DFT results

Task: estimate the r2SCAN meta-GGA result for Ir2MgSc [Fm-3m, cubic].
Answer: plasma frequency 7.22 eV, rms Fermi velocity ⟨v_F²⟩^(1/2) 8.81 ×10⁵ m/s and ρ_0λ product 8.57 ×10⁻¹⁶ Ω m²

Q: What does r²SCAN+U give for MnNiO6Sb [P-31c, trigonal]?
A: The plasma frequency is 1.37 eV, the rms Fermi velocity ⟨v_F²⟩^(1/2) is 1.36 ×10⁵ m/s, the ρ_0λ product is 37.7 ×10⁻¹⁶ Ω m², the minimum plasma energy ħω_p is 1.25 eV, the highest plasma frequency ω_p in any direction is 1.59 eV and the product of resistivity and electron mean free path along the most favourable axis is 30.0 ×10⁻¹⁶ Ω m².

Task: estimate the r2SCAN meta-GGA result for AlAu4MgZn2 [R-3m, rhombohedral].
Answer: plasma frequency 8.47 eV, rms Fermi velocity ⟨v_F²⟩^(1/2) 13.7 ×10⁵ m/s, ρ_0λ product 9.69 ×10⁻¹⁶ Ω m², minimum plasma energy ħω_p 8.08 eV, highest plasma frequency ω_p in any direction 8.66 eV and product of resistivity and electron mean free path along the most favourable axis 9.26 ×10⁻¹⁶ Ω m²

Q: What does r2SCAN meta-GGA give for Cu3MgY4 [Pmmm, orthorhombic]?
A: The plasma frequency is 3.53 eV, the rms Fermi velocity ⟨v_F²⟩^(1/2) is 4.08 ×10⁵ m/s, the ρ_0λ product is 17.6 ×10⁻¹⁶ Ω m², the minimum plasma energy ħω_p is 3.15 eV, the highest plasma frequency ω_p in any direction is 4.11 eV and the product of resistivity and electron mean free path along the most favourable axis is 13.1 ×10⁻¹⁶ Ω m².

Q: What does r2SCAN meta-GGA give for Au2Cu6Zn [C2/m, monoclinic]?
A: The plasma frequency is 6.53 eV, the rms Fermi velocity ⟨v_F²⟩^(1/2) is 9.08 ×10⁵ m/s, the ρ_0λ product is 10.9 ×10⁻¹⁶ Ω m², the minimum plasma energy ħω_p is 6.10 eV, the highest plasma frequency ω_p in any direction is 7.20 eV and the product of resistivity and electron mean free path along the most favourable axis is 8.95 ×10⁻¹⁶ Ω m².

Task: estimate the r²SCAN+rVV10 result for BaPZn [C2/m, monoclinic].
Answer: plasma frequency 0.81 eV, rms Fermi velocity ⟨v_F²⟩^(1/2) 2.17 ×10⁵ m/s, ρ_0λ product 190 ×10⁻¹⁶ Ω m², minimum plasma energy ħω_p 0.50 eV, highest plasma frequency ω_p in any direction 0.95 eV and product of resistivity and electron mean free path along the most favourable axis 150 ×10⁻¹⁶ Ω m²

Q: What does r2SCAN meta-GGA give for MnRu2Ta [Fm-3m, cubic]?
A: The plasma frequency is 3.89 eV, the rms Fermi velocity ⟨v_F²⟩^(1/2) is 3.17 ×10⁵ m/s and the ρ_0λ product is 11.9 ×10⁻¹⁶ Ω m².

Q: What does r2SCAN meta-GGA give for Au6CaZn3 [P1, triclinic]?
A: The plasma frequency is 4.58 eV, the rms Fermi velocity ⟨v_F²⟩^(1/2) is 6.31 ×10⁵ m/s, the ρ_0λ product is 16.9 ×10⁻¹⁶ Ω m², the minimum plasma energy ħω_p is 4.39 eV, the highest plasma frequency ω_p in any direction is 4.75 eV and the product of resistivity and electron mean free path along the most favourable axis is 16.6 ×10⁻¹⁶ Ω m².

Q: What does r2SCAN meta-GGA give for HfNiRhTi [F-43m, cubic]?
A: The plasma frequency is 5.38 eV, the rms Fermi velocity ⟨v_F²⟩^(1/2) is 4.19 ×10⁵ m/s and the ρ_0λ product is 7.26 ×10⁻¹⁶ Ω m².

Q: What does r2SCAN meta-GGA give for HfIr5Ta4 [P4/mmm, tetragonal]?
A: The plasma frequency is 6.75 eV, the rms Fermi velocity ⟨v_F²⟩^(1/2) is 6.35 ×10⁵ m/s, the ρ_0λ product is 7.40 ×10⁻¹⁶ Ω m², the minimum plasma energy ħω_p is 6.29 eV, the highest plasma frequency ω_p in any direction is 6.97 eV and the product of resistivity and electron mean free path along the most favourable axis is 6.69 ×10⁻¹⁶ Ω m².

Task: estimate the r2SCAN meta-GGA result for Ga4HoNi [Cmcm, orthorhombic].
Answer: plasma frequency 4.83 eV, rms Fermi velocity ⟨v_F²⟩^(1/2) 7.09 ×10⁵ m/s, ρ_0λ product 16.1 ×10⁻¹⁶ Ω m², minimum plasma energy ħω_p 3.62 eV, highest plasma frequency ω_p in any direction 5.57 eV and product of resistivity and electron mean free path along the most favourable axis 12.8 ×10⁻¹⁶ Ω m²

Task: estimate the r2SCAN meta-GGA result for PtRhRuTi [Pmmm, orthorhombic].
Answer: plasma frequency 5.88 eV, rms Fermi velocity ⟨v_F²⟩^(1/2) 4.78 ×10⁵ m/s, ρ_0λ product 7.43 ×10⁻¹⁶ Ω m², minimum plasma energy ħω_p 5.45 eV, highest plasma frequency ω_p in any direction 6.39 eV and product of resistivity and electron mean free path along the most favourable axis 6.99 ×10⁻¹⁶ Ω m²

Task: estimate the r2SCAN meta-GGA result for GaS5Sc7 [Cmcm, orthorhombic].
Answer: plasma frequency 2.52 eV, rms Fermi velocity ⟨v_F²⟩^(1/2) 2.83 ×10⁵ m/s, ρ_0λ product 23.5 ×10⁻¹⁶ Ω m², minimum plasma energy ħω_p 1.99 eV, highest plasma frequency ω_p in any direction 2.80 eV and product of resistivity and electron mean free path along the most favourable axis 19.5 ×10⁻¹⁶ Ω m²

Q: What does r2SCAN meta-GGA give for In3Pd4Y2 [Cmce, orthorhombic]?
A: The plasma frequency is 3.77 eV, the rms Fermi velocity ⟨v_F²⟩^(1/2) is 4.73 ×10⁵ m/s, the ρ_0λ product is 17.4 ×10⁻¹⁶ Ω m², the minimum plasma energy ħω_p is 3.59 eV, the highest plasma frequency ω_p in any direction is 3.98 eV and the product of resistivity and electron mean free path along the most favourable axis is 16.8 ×10⁻¹⁶ Ω m².

Task: estimate the r2SCAN meta-GGA result for La3Pd4Ag2 [C2/m].
Answer: plasma frequency 2.85 eV, rms Fermi velocity ⟨v_F²⟩^(1/2) 3.74 ×10⁵ m/s, ρ_0λ product 24.2 ×10⁻¹⁶ Ω m², minimum plasma energy ħω_p 2.37 eV, highest plasma frequency ω_p in any direction 3.16 eV and product of resistivity and electron mean free path along the most favourable axis 20.7 ×10⁻¹⁶ Ω m²

Task: estimate the r2SCAN meta-GGA result for Co2PdZr3 [P4/mmm, tetragonal].
Answer: plasma frequency 3.81 eV, rms Fermi velocity ⟨v_F²⟩^(1/2) 3.77 ×10⁵ m/s, ρ_0λ product 13.9 ×10⁻¹⁶ Ω m², minimum plasma energy ħω_p 2.45 eV, highest plasma frequency ω_p in any direction 4.33 eV and product of resistivity and electron mean free path along the most favourable axis 10.9 ×10⁻¹⁶ Ω m²

Task: estimate the r2SCAN meta-GGA result for LaCo4Ga6 [P-6m2].
Answer: plasma frequency 1.81 eV, rms Fermi velocity ⟨v_F²⟩^(1/2) 1.77 ×10⁵ m/s, ρ_0λ product 29.3 ×10⁻¹⁶ Ω m², minimum plasma energy ħω_p 1.81 eV, highest plasma frequency ω_p in any direction 1.82 eV and product of resistivity and electron mean free path along the most favourable axis 28.9 ×10⁻¹⁶ Ω m²

Q: What does r2SCAN meta-GGA give for Ge4La2Pd3Ru [P-4m2, tetragonal]?
A: The plasma frequency is 3.95 eV, the rms Fermi velocity ⟨v_F²⟩^(1/2) is 5.31 ×10⁵ m/s, the ρ_0λ product is 17.4 ×10⁻¹⁶ Ω m², the minimum plasma energy ħω_p is 1.61 eV, the highest plasma frequency ω_p in any direction is 4.70 eV and the product of resistivity and electron mean free path along the most favourable axis is 12.3 ×10⁻¹⁶ Ω m².

Task: estimate the r2SCAN meta-GGA result for CuIn3Sn [C2/m, monoclinic].
Answer: plasma frequency 6.66 eV, rms Fermi velocity ⟨v_F²⟩^(1/2) 10.3 ×10⁵ m/s, ρ_0λ product 12.0 ×10⁻¹⁶ Ω m², minimum plasma energy ħω_p 6.17 eV, highest plasma frequency ω_p in any direction 6.99 eV and product of resistivity and electron mean free path along the most favourable axis 10.8 ×10⁻¹⁶ Ω m²

Task: estimate the r2SCAN meta-GGA result for AlAuNbTi [Pmmm, orthorhombic].
Answer: plasma frequency 3.36 eV, rms Fermi velocity ⟨v_F²⟩^(1/2) 3.19 ×10⁵ m/s, ρ_0λ product 16.1 ×10⁻¹⁶ Ω m², minimum plasma energy ħω_p 3.05 eV, highest plasma frequency ω_p in any direction 3.85 eV and product of resistivity and electron mean free path along the most favourable axis 13.9 ×10⁻¹⁶ Ω m²

Task: estimate the r2SCAN meta-GGA result for HPbPu3 [Pm-3m, cubic].
Answer: plasma frequency 1.61 eV, rms Fermi velocity ⟨v_F²⟩^(1/2) 0.85 ×10⁵ m/s, ρ_0λ product 29.8 ×10⁻¹⁶ Ω m² and spin polarisation of the current -48 %

Task: estimate the r2SCAN meta-GGA result for Co3Ni2 [R-3m, rhombohedral].
Answer: plasma frequency 7.08 eV, rms Fermi velocity ⟨v_F²⟩^(1/2) 4.80 ×10⁵ m/s, ρ_0λ product 6.22 ×10⁻¹⁶ Ω m², minimum plasma energy ħω_p 6.24 eV, highest plasma frequency ω_p in any direction 7.46 eV and product of resistivity and electron mean free path along the most favourable axis 5.20 ×10⁻¹⁶ Ω m²

Task: estimate the r2SCAN meta-GGA result for HfNi8Y3 [R3m, rhombohedral].
Answer: plasma frequency 2.71 eV, rms Fermi velocity ⟨v_F²⟩^(1/2) 2.69 ×10⁵ m/s, ρ_0λ product 19.2 ×10⁻¹⁶ Ω m², minimum plasma energy ħω_p 2.48 eV, highest plasma frequency ω_p in any direction 2.82 eV and product of resistivity and electron mean free path along the most favourable axis 17.9 ×10⁻¹⁶ Ω m²

Task: estimate the r2SCAN meta-GGA result for AgCu2La6 [Immm, orthorhombic].
Answer: plasma frequency 1.83 eV, rms Fermi velocity ⟨v_F²⟩^(1/2) 1.84 ×10⁵ m/s, ρ_0λ product 29.8 ×10⁻¹⁶ Ω m², minimum plasma energy ħω_p 1.71 eV, highest plasma frequency ω_p in any direction 2.04 eV and product of resistivity and electron mean free path along the most favourable axis 24.2 ×10⁻¹⁶ Ω m²

Q: What does r2SCAN meta-GGA give for Al3Mo2Ti4 [C2/m, monoclinic]?
A: The plasma frequency is 3.06 eV, the rms Fermi velocity ⟨v_F²⟩^(1/2) is 2.60 ×10⁵ m/s, the ρ_0λ product is 15.1 ×10⁻¹⁶ Ω m², the minimum plasma energy ħω_p is 2.44 eV, the highest plasma frequency ω_p in any direction is 3.50 eV and the product of resistivity and electron mean free path along the most favourable axis is 11.2 ×10⁻¹⁶ Ω m².

Q: What does r²SCAN+rVV10 give for Ag6Cl12Pa [R-3, rhombohedral]?
A: The plasma frequency is 0.97 eV, the rms Fermi velocity ⟨v_F²⟩^(1/2) is 1.29 ×10⁵ m/s, the ρ_0λ product is 75.3 ×10⁻¹⁶ Ω m², the minimum plasma energy ħω_p is 0.24 eV, the highest plasma frequency ω_p in any direction is 1.18 eV and the product of resistivity and electron mean free path along the most favourable axis is 52.0 ×10⁻¹⁶ Ω m².

Q: What does r2SCAN meta-GGA give for IrTi3Zr2 [R-3m, rhombohedral]?
A: The plasma frequency is 2.98 eV, the rms Fermi velocity ⟨v_F²⟩^(1/2) is 2.44 ×10⁵ m/s, the ρ_0λ product is 14.7 ×10⁻¹⁶ Ω m², the minimum plasma energy ħω_p is 2.84 eV, the highest plasma frequency ω_p in any direction is 3.24 eV and the product of resistivity and electron mean free path along the most favourable axis is 13.6 ×10⁻¹⁶ Ω m².

Q: What does r2SCAN meta-GGA give for AuSc3 [Pnma, orthorhombic]?
A: The plasma frequency is 1.05 eV, the rms Fermi velocity ⟨v_F²⟩^(1/2) is 2.02 ×10⁵ m/s, the ρ_0λ product is 97.2 ×10⁻¹⁶ Ω m², the minimum plasma energy ħω_p is 0.92 eV, the highest plasma frequency ω_p in any direction is 1.24 eV and the product of resistivity and electron mean free path along the most favourable axis is 70.8 ×10⁻¹⁶ Ω m².

Task: estimate the r2SCAN meta-GGA result for Ti3Cu2 [I4/mmm].
Answer: plasma frequency 3.83 eV, rms Fermi velocity ⟨v_F²⟩^(1/2) 2.64 ×10⁵ m/s, ρ_0λ product 9.71 ×10⁻¹⁶ Ω m², minimum plasma energy ħω_p 2.98 eV, highest plasma frequency ω_p in any direction 4.19 eV and product of resistivity and electron mean free path along the most favourable axis 8.00 ×10⁻¹⁶ Ω m²

Task: estimate the r²SCAN+rVV10 result for Ba6Bi3O2 [I4/mmm].
Answer: plasma frequency 1.58 eV, rms Fermi velocity ⟨v_F²⟩^(1/2) 2.45 ×10⁵ m/s, ρ_0λ product 55.6 ×10⁻¹⁶ Ω m², minimum plasma energy ħω_p 0.30 eV, highest plasma frequency ω_p in any direction 1.92 eV and product of resistivity and electron mean free path along the most favourable axis 37.5 ×10⁻¹⁶ Ω m²

Q: What does r2SCAN meta-GGA give for B2Ir3La [P6/mmm, hexagonal]?
A: The plasma frequency is 3.94 eV, the rms Fermi velocity ⟨v_F²⟩^(1/2) is 5.21 ×10⁵ m/s, the ρ_0λ product is 17.5 ×10⁻¹⁶ Ω m², the minimum plasma energy ħω_p is 3.46 eV, the highest plasma frequency ω_p in any direction is 4.75 eV and the product of resistivity and electron mean free path along the most favourable axis is 11.6 ×10⁻¹⁶ Ω m².

Q: What does r2SCAN meta-GGA give for V3MoMn2 [P4/mmm]?
A: The plasma frequency is 3.58 eV, the rms Fermi velocity ⟨v_F²⟩^(1/2) is 4.33 ×10⁵ m/s, the ρ_0λ product is 17.5 ×10⁻¹⁶ Ω m², the minimum plasma energy ħω_p is 1.38 eV, the highest plasma frequency ω_p in any direction is 4.27 eV and the product of resistivity and electron mean free path along the most favourable axis is 12.6 ×10⁻¹⁶ Ω m².